Simulation summary

crystal & system & theory & remark & result \\
\hline
amorphous La$_{2}$Si$_{2}$O$_{7}$ & interstitial Pt atom, mean over sites & hybrid DFT (HSE06) & this method failed its lab check; a learned potential made the glass & effective correlation energy U_eff at q = +2 2.31 eV; effective correlation energy U_eff at q = +1 -0.76 eV; effective correlation energy U_eff at q = 0 2.54 eV \\
amorphous La$_{2}$O$_{3}$ & Ga at the La position, mean over sites & hybrid DFT (HSE06) & this method failed its lab check; a learned potential made the glass & effective correlation energy U_eff at q = -1 -1.33 eV \\
amorphous SiO$_{2}$ & Bi at the Si position, mean over sites & hybrid DFT (HSE06) & this method failed its lab check; a learned potential made the glass; HSE06 spreads holes too much in silica & effective correlation energy U_eff at q = -1 4.93 eV \\
amorphous ZrO2 & Ir on Zr's site, mean over sites & hybrid DFT (HSE06) & this method failed its lab check; a learned potential made the glass & effective correlation energy U_eff at q = 0 0.56 eV; effective correlation energy U_eff at q = -1 1.15 eV; effective correlation energy U_eff at q = -2 -0.09 eV \\
amorphous InGaZnO$_{4}$ & W at the Ga position, mean over sites & hybrid DFT (HSE06) & this method failed its lab check; a learned potential made the glass; only 1 of 6 sites gave a value & effective correlation energy U_eff at q = +1 0.68 eV; effective correlation energy U_eff at q = 0 0.63 eV \\
amorphous HfSiO$_{4}$ & N at the O position, mean over sites & hybrid DFT (HSE06) & this method failed its lab check; a learned potential made the glass & effective correlation energy U_eff at q = 0 0.62 eV \\
amorphous Ga$_{2}$O$_{3}$ & S at the O position, mean over sites & hybrid DFT (HSE06) & this method failed its lab check; a learned potential made the glass & effective correlation energy U_eff at q = +1 -1.39 eV \\